C12H12N10O10S2Zn (space group P-1) / DFT-HSE06 / calculated VBM–CBM gap: 4.98 eV